Computed values

## Sc8CoIr (P-1)
HSE06 results
enthalpy of formation: -0.29 eV per atom

## B1 Ba2 Pt6 Zn1 (R$\bar{3}$m)
r2SCAN results
enthalpy of formation: -0.67 eV per atom

## Ge5 Pt6 (P2$_{1}$/m)
r2SCAN results
enthalpy of formation: -0.45 eV per atom

## Mg3 Pd1 Y4 (P4/mmm)
r2SCAN results
enthalpy of formation: -0.30 eV per atom

## Cl8 Hf1 Zn2 (C2/m)
r2SCAN+rVV10 results
enthalpy of formation: -1.71 eV per atom

## PbFe(SeO4)2 (C2/m)
r2SCAN+U results
enthalpy of formation: -1.11 eV per atom

## Co1 Pd4 Ru3 Si4 (I$\bar{4}$2m)
r2SCAN+rVV10 results
enthalpy of formation: -0.36 eV per atom

## Zr$_{x}$Ti$_{1-x}$Si (x = 0.75) (Pnma), randomly mixed alloy
r2SCAN results
enthalpy of formation: -0.91 eV per atom

## Cl6 K1 Ni1 Ru1 (P312)
r2SCAN+U+rVV10 results
enthalpy of formation: -1.16 eV per atom

## Ca1 Pt1 Sr1 Zn1 (F$\bar{4}$3m)
SG4 results
enthalpy of formation: -0.35 eV per atom

## C7H8O2Te (P-1)
r2SCAN+D3(BJ) results
enthalpy of formation: -0.18 eV per atom

## CaY2ZrO6 (R3)
r2SCAN results
enthalpy of formation: -3.69 eV per atom

## Cd1 In1 Na1 S4 Zn1 (Cm)
MS0 results
enthalpy of formation: -0.80 eV per atom

## GeSb2S4 (I-4m2)
PET-OMat-S (machine-learned potential) results
enthalpy of formation: -0.14 eV per atom

## ordered Mo$_{0.25}$W$_{0.75}$N (Amm2)
PBEsol results
enthalpy of formation: -0.35 eV per atom

## C$_{3}$H$_{14}$F$_{2}$N$_{2}$O$_{13}$S$_{2}$U$_{2}$ (P2$_{1}$)
r2SCAN+rVV10 results
enthalpy of formation: -1.42 eV per atom

## K2 O6 Pu1 Tm1 (Fm$\bar{3}$m)
r2SCAN results
enthalpy of formation: -2.77 eV per atom

## Ca1 Pb1 S2 (C2/m)
r2SCAN results
enthalpy of formation: -1.55 eV per atom

## Ge1 Ti2 Zn1 (I4/mmm)
r2SCAN results
enthalpy of formation: -0.45 eV per atom

## anti-Ruddlesden-Popper Sr4Sb2O (I4/mmm)
r2SCAN+rVV10 results
enthalpy of formation: -1.84 eV per atom

## Cu1 Ir3 La4 (Pmm2)
r2SCAN results
enthalpy of formation: -0.65 eV per atom

## C4 Cu1 Ga1 N1 P3 (R3m)
r2SCAN+D3(BJ)-ATM results
enthalpy of formation: 0.87 eV per atom

## Br6 C1 Cs1 La3 (C2/m)
r2SCAN+rVV10 results
enthalpy of formation: -1.97 eV per atom

## C$_{6}$H$_{10}$Cl$_{2}$N$_{2}$ (C2/c)
r2SCAN+rVV10 results
enthalpy of formation: -0.29 eV per atom

## Fe1 Ni2 Ta1 (P4/mmm)
AM05 results
enthalpy of formation: -0.27 eV per atom

## KC2N2I (C2/m)
r2SCAN+rVV10 results
enthalpy of formation: 0.06 eV per atom

## As2 In3 P1 (I$\bar{4}$m2)
PBEsol results
enthalpy of formation: -0.20 eV per atom

## Li1 Mg7 (P$\bar{6}$m2)
PBEsol results
enthalpy of formation: -0.02 eV per atom

## Fe1 Hf3 Ru4 (P4/mmm)
r2SCAN results
enthalpy of formation: -0.61 eV per atom

## Re4 Ti1 W3 (Im$\bar{3}$m)
r2SCAN results
enthalpy of formation: -0.18 eV per atom

## YTlSn (I41/amd)
r2SCAN+rVV10 results
enthalpy of formation: -0.57 eV per atom

## F11 Zn1 Zr2 (C2/c)
r2SCAN results
enthalpy of formation: -3.37 eV per atom